First-principles data

Within r²SCAN+rVV10, Rb2ZnSnTe4 (space group I-42m) is found to have an average volume per atom of 34.6 Å3/atom.
Sc$_3$Ru$_3$GeAs$_2$ (space group P-62m) was studied in r2SCAN, where its compression modulus equals 166 GPa.
Within r²SCAN+rVV10, Rb₂SrInSb₂ (space group Ibam) is found to have a real permittivity ε′ at 633 nm of 7.6 and an imaginary part of the dielectric function at 633 nm of 9.6.
Within r²SCAN+U+rVV10 shifted to the HSE06 gap, ordered Cs$_{1.5}$Li$_{0.5}$CoBr$_4$ (space group P-3m1) is found to have a n$_∞$ of 1.74, a clamped-ion dielectric permittivity ε(∞) of 3.03, a n at 589 nm of 1.77, an optical birefringence (λ → ∞) of 0.026, a double refraction for 589 nm light of 0.028 and an Abbe number of 31.
Within r2SCAN, CaLaIn$_6$ (space group P4/mmm) (remark: metallic, and in good metals electrons carry most of the heat) is found to have a Pugh ratio (K/G) of 1.82, a longitudinal wave speed c$_L$ of 3.50 km/s, a v$_t$ of 1.97 km/s, a mean sound velocity v$_m$ of 2.19 km/s, a characteristic Debye temperature Θ of 219 K and a κ$_L$,min of 0.47 W m⁻¹ K⁻¹.
Within HSE06, ordered Cd$_{0.5}$Zn$_{0.5}$Se$_{0.875}$Te$_{0.125}$ (space group Pmm2) is found to have an average volume per atom of 26.6 Å3/atom.
Within HSE06, Fr$_2$In$_2$As$_2$O (space group C2/m) is found to have a calculated electronic band gap of 1.47 eV.
Within PBEsol, Li2SrCaMg2Si2N6 (space group C2) is found to have a mean nearest-neighbour (NN) distance of calcium for a coordination number of 4 of 2.483 Å and a mean nearest-neighbour (NN) distance of strontium for a coordination number of 4 of 2.624 Å.
Within r2SCAN, Ti$_8$Rh$_7$Al$_{15}$ (space group Imm2) is found to have a 11 component of the elastic stiffness tensor in Voigt notation of 288 GPa, a 12 component of the elastic stiffness tensor in Voigt notation of 85.2 GPa, a 13 component of the elastic stiffness tensor in Voigt notation of 106 GPa, a 22 component of the elastic stiffness tensor in Voigt notation of 291 GPa, a 23 component of the elastic stiffness tensor in Voigt notation of 97.9 GPa and a 33 component of the elastic stiffness tensor in Voigt notation of 272 GPa.
Within r2SCAN, LiMnIO$_6$ (space group P312) is found to have a CBM effective mass of 2.50 mₑ.
Zr$_4$WC$_5$ (space group R-3m) was studied in r2SCAN, where its shear modulus μ equals 185 GPa, its Young's modulus (Y) equals 448 GPa, its Poisson ratio (ν) equals 0.21, its density ρ equals 8.14 g cm⁻³, its inverse volume compressibility equals 258 GPa and its universal anisotropy index (5G_V/G$_R$ + K$_V$/K$_R$ − 6) equals 0.04.
a P4/nmm LaOBr (001)/Fm-3m Ni (110) junction was studied in r²SCAN+rVV10 (remark: this method missed its lab check), where its out-of-plane static dielectric constant of the film material (bulk value) equals 11.1 and its optical permittivity ε$_{opt}$ of the film material (bulk crystal, along the film normal) equals 4.27.
Fddd TiGe2(010) on F-43m BN(111)B was studied in r²SCAN+rVV10 (remark: this method failed a lab check: work of separation), where its ideal work of separation equals 2.02 J/m^2.
Li$_4$Mn$_3$O$_7$ (space group P-1) was studied in r²SCAN+U, where its E$_{hull}$ equals 30 meV atom⁻¹ and its density ρ equals 4.07 g cm⁻³.
a F-43m BN (110)/P4$_2$/nmc HfO$_2$ (100) junction was studied in r²SCAN+rVV10, where its ideal work of separation equals 2.49 J/m^2, its shortest interatomic distance across the interface equals 1.55 Å and its interfacial dipole shift equals 2.55 eV.
A neutral zirconium self-interstitial (Zr$_{\mathrm{i}}$) in HfZr$_2$Cu (space group P4/mmm) (32-atom cell) was studied in r²SCAN+SOC, where its density of states within about 0.4 eV of the Fermi energy equals 0.940 states/eV per atom.
ZrAu$_6$Al (space group P4/mmm) was studied in LDA, where its density of states within about 0.2 eV of the Fermi energy equals 0.604 states/eV per atom.
Within r2SCAN, Ni2CuSn (space group Fm-3m) is found to have a nearest-neighbour bond length d(Ni–Cu) of 2.56 Å and a nearest-neighbour bond length d(Ni–Sn) of 2.56 Å.
Within r²SCAN shifted to the HSE06 gap, LiPbGaF$_6$ (space group P312) is found to have a n$_{⊥c}$ (λ = 589 nm) of 1.59 and a refractive index for 589 nm light polarised parallel to the c-axis of 1.60.
ordered Sc$_{0.125}$Al$_{0.875}$N (space group Cm) was studied in r2SCAN, where its nearest-neighbour bond length d(Al–N) equals 1.87 Å and its nearest-neighbour bond length d(Sc–N) equals 2.02 Å.
Within PET-OMAD-S (machine-learned potential), Nb$_2$RuAl$_3$ (space group R-3m) is found to have a wavenumber of the lowest-lying optical phonon at the Brillouin zone centre (negative if imaginary) of 81.17 1/cm.
Within r2SCAN, RuP3 (space group P-1) is found to have a Ru rms displacement from equilibrium along a, ⟨u_a²⟩^(1/2), at 298 K of 0.047 Å, a root-mean-square displacement of ruthenium atoms along b at 298 K of 0.049 Å, a Ru c-axis RMS displacement at 298 K of 0.048 Å, a P rms displacement from equilibrium along a, ⟨u_a²⟩^(1/2), at 298 K of 0.059 Å, a root-mean-square displacement of phosphorus atoms along b at 298 K of 0.058 Å and a P c-axis RMS displacement at 298 K of 0.058 Å.
Within r2SCAN, NdGeSi (space group Imma) is found to have a 44 component of the elastic stiffness tensor in Voigt notation of 18.1 GPa, a 55 component of the elastic stiffness tensor in Voigt notation of 11.7 GPa and a 66 component of the elastic stiffness tensor in Voigt notation of 56.5 GPa.
Within GFN1-xTB (tight binding), AlB$_3$As$_4$ (space group R3m) (+2% uniaxial strain along [1-100]) is found to have a density of states within about 0.2 eV of the Fermi energy of 0.036 states/eV per atom, an elastic strain energy of 3.508 meV atom⁻¹ and a stress along the uniaxial loading direction (positive for tension) of 3.812 GPa.
Within r2SCAN, K$_9$Sm$_3$Si$_{12}$O$_{32}$F$_2$ (space group P-1) (remark: 4f levels left out) is found to have a dE_g/dP of 53.9 meV/GPa, a calculated hydrostatic deformation potential of the gap (dE_g/dlnV) of -2.96 eV, a calculated slope of the minimum direct gap vs. ln(V/V$_0$) of -2.94 eV and an inverse volume compressibility of 54.9 GPa.
Within r²SCAN+U, a (100)-oriented surface of double perovskite CaFeTi$_2$O$_6$ (Ca$_2$Fe$_2$O$_4$ termination above 3 O, from the bulk band edges) is found to have a surface electron affinity (EA) of 2.32 eV.
Y6RhZn5 (space group Cmmm) was studied in r2SCAN, where its imaginary part of the dielectric constant due to interband transitions at 0.5 eV equals 56, its imaginary part of the dielectric constant due to interband transitions at 0.75 eV equals 35, its imaginary part of the dielectric constant due to interband transitions at 1 eV equals 29, its imaginary part of the dielectric constant due to interband transitions at 1.25 eV equals 22, its imaginary part of the dielectric constant due to interband transitions at 1.5 eV equals 16 and its imaginary part of the dielectric constant due to interband transitions at 2 eV equals 13.
orthorhombic OsB2 (space group Pmmn) (-2% biaxial strain in the (001) plane) was studied in TPSS, where its density of states within about 0.2 eV of the Fermi energy equals 0.195 states/eV per atom, its elastic strain energy equals 17.05 meV atom⁻¹ and its half-trace of the in-plane stress tensor (compression negative) equals -15.39 GPa.
Within r²SCAN+rVV10, the (11-23) surface of KZnAs (space group P-6m2) is found to have a surface energy γ of 0.60 J/m^2.
Within r2SCAN, Al$_4$NAs$_3$ (space group Amm2) (+1.5% biaxial strain in the (001) plane, other dimensions held) is found to have an elastic strain energy of 5.067 meV atom⁻¹ and a half-trace of the in-plane stress tensor (compression negative) of 2.742 GPa.
Within r2SCAN, Sc$_4$Ir$_2$CuZn (space group R-3m) is found to have an avg. Bader vol. (Sc) of 10.5 Å³, an avg. Bader vol. (Ir) of 28.9 Å³, an avg. Bader vol. (Cu) of 18.1 Å³ and an avg. Bader vol. (Zn) of 18.4 Å³.
zirconium triiodide (ZrI$_3$) (space group P6$_3$/mcm) was studied in r²SCAN+rVV10, where its number of electrons in occupied 4d states per Zr atom equals 2.9, its number of electrons in occupied 5p states per I atom equals 5.2 and its iodine 5p band centre (filled states only, Fermi level at zero) equals -4.09 eV.